Computed values

Calculations on Ba2SrRe2O9 (No. 166) with r2SCAN meta-GGA yield a volume of the unit cell (hexagonal axes, Z = 3) of 571.6 Å³ and a volume per atom of 13.61 Å³.

Calculations on Ti3C2Ta (No. 194) with r2SCAN+SOC yield a unit cell volume (Z = 2) of 155.5 Å³.

With r2SCAN+rVV10, we obtain for BiAs2PSe2Te4 (No. 6) a unit-cell volume (20 atoms) of 563.7 Å³.

With DFT (PBE), we obtain for LaPtSb (No. 194) a unit cell volume of 154.4 Å³ and a number of atoms in the cell of 6.

With PET-OMat-S (machine-learned potential), we obtain for rutile vanadium dioxide (No. 136) (remark: doubtful: it relaxed to a cell whose proportions differ from the given one's by over 8%) a unit cell volume of 61.82 Å³ and a number of formula units Z of 2.

Calculations on VHfZrNbO8 (I-4) with MACE-MPA-0 (machine-learned potential) yield a unit cell volume of 268.7 Å³ and a number of atoms in the cell of 24.

With r2SCAN+D3(BJ), we obtain for HfTe2Se (P21/m) a cell volume V (Z = 2) of 213.0 Å³.

Calculations on Fe2Ni (Fd-3m) with DFT (PBEsol) yield a cell volume V of 266.5 Å³ and a number of atoms in the cell of 24.